DFT results

Si<sub>2</sub>Te (space group Cmcm), atomically thin sheet, 3-layer / LDA / work function: 4.24 eV
PtGeSe (space group P2<sub>1</sub>3) / r²SCAN / Ge–Se nearest-neighbor distance: 2.47 Å / Pt–Ge nearest-neighbor distance: 2.48 Å